Computed values

DFT (r2SCAN) gives hexagonal YIr$_{3}$Ga$_{2}$ in P6/mmm, No. 191 a Fermi-level DOS including spin-orbit effects of 0.57 per eV per atom.
DFT (r2SCAN) predicts that cubic lanthanum (La) in Im$\bar{3}$m, No. 229 has a theoretical density of 6.03 g/cm3, an E$_{coh}$ of 3.83 eV atom⁻¹ and a N(E$_{F}$) of 1.463 per eV per atom. Experimentally, it has a density of 5.98 g/cm³ (bcc, high-temperature phase). Experimentally, La (P63/mmc) has a cohesive energy of 4.49 eV per atom (0 K).
r2SCAN+rVV10 with HSE06 band edges predicts that Pm-3m VIr3(110) on P-1 In4Sn3O12(100) (remark: this method failed a lab check: a barrier's change between two metals on one substrate) has a Schottky barrier Φ$_{n}$ of -0.37 eV and a Schottky barrier Φ$_{p}$ of 3.15 eV.
r2SCAN+U gives V4(P4O13)(PO4)(P2O7) in P-1 a formation energy of -2.50 eV atom⁻¹.
DFT (r2SCAN) gives hexagonal SrLaPt$_{2}$P$_{2}$ in P6$_{3}$/mmc, No. 194 a zz component of the Sr electric-field-gradient tensor in its principal axis system of -3.89 ×10²¹ V/m², an asymmetry parameter η of the Sr EFG tensor of 0.00, a magnitude of C$_{Q}$(Sr) of 28.7 MHz, a frequency of the uppermost Sr NQR line of 4.78 MHz, a zz component of the La electric-field-gradient tensor in its principal axis system of -3.16 ×10²¹ V/m² and an asymmetry parameter η of the La EFG tensor of 0.00.
DFT (r2SCAN) gives CaGe(PO4)2 in C2/c a stiffness coefficient c$_{46}$ of 8.1 GPa.
r2SCAN with HSE06 band edges predicts that interstitial hydrogen in triclinic ordered CaZr$_{0.5}$Ti$_{0.5}$SiO$_{5}$ in P$\bar{1}$, No. 2 (remark: further charges may be stable) has a zero-phonon line (ZPL) for hole capture at q = 0 of 3.78 eV, a Franck-Condon shift d$_{FC}$ for capture of a hole by a center of charge 0 of 1.03 eV, an average phonon energy for hole capture in charge state 0 of 83 meV, a lower bound on the electron–phonon coupling strength (Huang–Rhys S) for hole capture at defect charge 0 of 12.3, a classical barrier ΔE$_{b}$ for non-radiative hole capture in the 0 charge state of 1.85 eV and a photoluminescence peak energy for radiative recombination of a valence-band hole with the defect in charge state 0 of 2.75 eV.
RS-DDH predicts that CsNa2BiSe4 in I-42m has a computed bandgap of 1.76 eV.